Calculated properties

formula  space group  functional  result
YPdPt4  P-6m2  r2SCAN  energy above the convex hull 40 meV atom⁻¹; energy of cohesion 5.87 eV per atom; DOS(E<sub>F</sub>) 0.67 per eV per atom; γ<sub>bare</sub> 9.42 mJ/(mol K²); ρ 15.04 g/cc; DFT+SOC formation energy -0.701 eV per atom
Ca2Rh5Ga2Si  P4/mbm  r2SCAN  energy above the convex hull 82 meV atom⁻¹; energy of cohesion 4.87 eV per atom; DOS(E<sub>F</sub>) 0.26 per eV per atom; γ<sub>bare</sub> 6.0 mJ/(mol K²); ρ 7.94 g/cc
cubic K<sub>2</sub>PaIrO<sub>6</sub>  Fm-3m, No. 225  r2SCAN  energy above the convex hull 14 meV atom⁻¹; energy of cohesion 5.51 eV per atom; DOS(E<sub>F</sub>) 0.33 per eV per atom; γ<sub>bare</sub> 7.8 mJ/(mol K²); ρ 7.08 g/cc; DFT+SOC formation energy -2.316 eV per atom
rhombohedral Ni<sub>6</sub>Sb  R-3m, No. 166  r2SCAN  energy above the convex hull 115 meV atom⁻¹; energy of cohesion 4.31 eV per atom; DOS(E<sub>F</sub>) 0.83 per eV per atom; γ<sub>bare</sub> 13.65 mJ/(mol K²); ρ 9.62 g/cc; DFT+SOC formation energy 0.043 eV per atom